DFT results

Compound  Space group  Method  Net moment [μB/formula unit]
Zr2PbO2  I4/mmm  PBEsol  0.00